Calculated properties

BaGeSi3O9 (P-6c2, No. 188), (11-20) surface plane, against: GaN by r2SCAN+rVV10 → surface ionization potential (semilocal DFT) 8.49 eV, surface electron affinity at the semilocal level 3.69 eV
BeAu2O3(OH)F (Cmcm), (010) surface by r2SCAN+rVV10 → surface ionization potential (semilocal DFT) 8.41 eV, surface electron affinity at the semilocal level 6.63 eV
N2H8W3S13 (P31m, No. 157), (10-10) surface plane, against: water by r2SCAN+rVV10 → surface ionization potential (semilocal DFT) 4.98 eV, surface electron affinity at the semilocal level 3.12 eV
Zn4TeSe3 (I-42m, No. 121), (110) surface plane, against: ZnTe by r2SCAN+rVV10 → surface ionization potential (semilocal DFT) 5.78 eV, surface electron affinity at the semilocal level 4.04 eV